Computed values

Q: What does r2SCAN+SOC give for Cu1 Pb1 Sm1 (P63mc) (remark: The undoped crystal's own electrons and holes change the coefficient by 10 μV/K or more up to 10²⁰ per cm³ at 300 K, up to 10²⁰ at 600 K and up to 10²¹ at 900 K, and the second set's often at heavier doping and lower temperature too. Those values, of which some even have their sign reversed, hang on the overlap, and on giving electrons and holes the same relaxation time. r2SCAN can close a real gap. In the DFT code and without spin-orbit coupling, HSE06 gives these bands no gap)?
A: The undoped conductivity over relaxation time (a, 300 K) is 72 ×10¹⁸ per Ω m s, the undoped conductivity over relaxation time (a, 600 K) is 72 ×10¹⁸ per Ω m s, the undoped conductivity over relaxation time (a, 900 K) is 73 ×10¹⁸ per Ω m s, the undoped conductivity over relaxation time (c, 300 K) is 25 ×10¹⁸ per Ω m s, the undoped conductivity over relaxation time (c, 600 K) is 27 ×10¹⁸ per Ω m s and the undoped conductivity over relaxation time (c, 900 K) is 30 ×10¹⁸ per Ω m s.

Q: What does r2SCAN+rVV10 give for CeTeCl (Pnma)?
A: The elastic constant (C44) is 32.7 GPa, the elastic constant (C55) is 30.0 GPa and the elastic constant (C66) is 45.4 GPa.

Task: estimate the r2SCAN+D3(BJ) result for a neutral Rb vacancy in O8 Rb1 (P4/mmm) (O-rich environment, 36 atoms per supercell) (remark: doubtful).
Answer: formation energy 1.02 eV

Q: What does r²SCAN give for a (2 0 1)-oriented surface of O13 Sr2 Ti6 (C2/m) (remark: may be polar)?
A: The surface energy is 0.99 J/m².

Task: estimate the r²SCAN result for Sr2Pd2In (C2/c).
Answer: mean on site force constant (Sr) 57 N/m, mean on site force constant (Pd) 63 N/m and mean on site force constant (In) 89 N/m

Task: estimate the PET-MAD-S 1.6 (machine-learned potential) result for AlPt2Zn2Ga2 (R-3m) (remark: without LO-TO splitting).
Answer: highest zone-center phonon 267 cm⁻¹

Q: What does r2SCAN and r2SCAN+rVV10 give for orthorhombic GeS2 (Fdd2)?
A: The highest polar longitudinal frequency is 442 cm-1.

Q: What does r²SCAN give for Ac3 Cr1 N5 (I4/mcm)?
A: The r2SCAN gap without the coupling is 0.61 eV.